1. CdMoTeO6 (space group P-42_1m), Mo-on-Te antisite defect: HSE06 hybrid DFT (remark: further charges may be stable) transition level above valence band (+2/+1) 2.26 eV, transition level below conduction band (+2/+1) 2.07 eV, transition level above valence band (+1/0) 2.89 eV, transition level below conduction band (+1/0) 1.44 eV, transition level above valence band (0/-1) 3.35 eV, transition level below conduction band (0/-1) 0.97 eV